First-principles data

At the BEEF-vdW level, orthorhombic Al5AgMoNb (space group Pmm2, orthorhombic) shows a cell volume V of 127.7 Å³ and a number of formula units Z of 1.

At the r²SCAN level, triclinic MgS2O7 (space group P1, triclinic) shows a cell volume V of 1018 Å³ and a number of atoms in the cell of 80.

According to HSE06, rhombohedral CuRb2Cs3Sb2 (space group R-3m, rhombohedral) has a cell volume V (hexagonal axes) of 1031 Å³ and a number of atoms in the cell of 24.

At the r²SCAN level, Cs2LiGaF6 (space group Fm-3m) shows a cell volume V (Z = 4) of 622.4 Å³ and a volume per atom of 15.56 Å³.

According to PBEsol, orthorhombic SrO3 (space group Aea2, orthorhombic) has a cell volume V (Z = 4) of 224.6 Å³.

At the r²SCAN level, monoclinic Pt2Pd6Ni (space group C2/m, monoclinic) shows a cell volume V (18 atoms) of 263.9 Å³ and a volume per atom of 14.66 Å³.

According to r²SCAN+rVV10, orthorhombic Co4Th4Na (space group Pmmn, orthorhombic) has a cell volume V of 394.7 Å³ and a number of formula units Z of 2.

According to HSE06, orthorhombic RuTaGe (space group Pnma, orthorhombic) has a cell volume V of 182.9 Å³ and a number of formula units Z of 4.

According to PET-OMat-S (machine-learned potential), tetragonal NiAg2W (space group P4/mmm, tetragonal) has a cell volume V of 62.50 Å³ and a number of atoms in the cell of 4.

At the PBEsol level, trigonal WZrN2 (space group P-3m1, trigonal) shows a cell volume V (4 atoms) of 43.54 Å³ and a volume per atom of 10.89 Å³.

At the r²SCAN level, CoNi5 (space group R32) shows a cell volume V (hexagonal axes) of 189.7 Å³ and a number of atoms in the cell of 18.

According to LDA, trigonal SnWS2Se2 (space group P-3m1, trigonal) has a cell volume V of 122.8 Å³ and a number of formula units Z of 1.

At the BLYP level, MgAgAs-type NiLuSb shows a cell volume V of 258.1 Å³ and a number of formula units Z of 4.

According to MS-PBEl, TiNbAl4 (space group Amm2) has a cell volume V of 192.4 Å³, a number of formula units Z of 2 and a volume per atom of 16.03 Å³.

At the PET-OMat-S (machine-learned potential) level, La2TiMnO6 (space group Fm-3m) shows a cell volume V (40 atoms) of 505.9 Å³.

At the PBE+D3(BJ) level, trigonal GeSSe (space group P3m1, trigonal) shows a cell volume V (Z = 1) of 62.32 Å³ and a volume per atom of 20.77 Å³.

At the r²SCAN+rVV10 level, LuIn7P8S32 (space group I-4) shows a cell volume V of 2321 Å³, a number of formula units Z of 2 and a volume per atom of 24.18 Å³.

At the PBEsol level, AlInN2 (space group P-4m2) shows a cell volume V (4 atoms) of 51.11 Å³ and a volume per atom of 12.78 Å³.

According to PBEsol, orthorhombic ordered Sn0.25Si0.75 (space group Fmm2, orthorhombic) has a cell volume V of 392.5 Å³ and a number of atoms in the cell of 16.

According to rev-vdW-DF2, orthorhombic CdEuGeSe4 (space group Ama2, orthorhombic) has a cell volume V of 751.8 Å³ and a number of atoms in the cell of 28.

At the r²SCAN level, hexagonal SrTlIO6 (space group P-6c2, hexagonal) shows a cell volume V (18 atoms) of 278.8 Å³.

At the EAM (force field) level, B2 NiTi (space group Pm-3m) shows a cell volume V (Z = 1) of 28.30 Å³.

At the r²SCAN level, tetragonal AlNiCoNb (space group P4/nmm, tetragonal) (remark: doubtful) shows a cell volume V of 105.4 Å³ and a number of formula units Z of 2.

According to PBEsol, monteponite (CdO) has a cell volume V (8 atoms) of 104.3 Å³.